Sn2AsPCl2 in No. 6, free-standing 2D crystal, 3L
functional: rVV10
cleavage energy: 0.47 J/m2

Re3S4Cl in No. 2, free-standing 2D crystal, thickness 1 layer
functional: PBE+D3(BJ)
cleavage energy: 0.39 J/m2

3R-GaSe, free-standing 2D crystal, thickness 1 layer
functional: PBE+D3(BJ)
cleavage energy: 0.30 J/m2

Bi2OS2 in No. 129, free-standing 2D crystal, 2L
functional: PET-MAD-S 1.6+D3(BJ) (machine-learned potential)
cleavage energy: 0.59 J/m2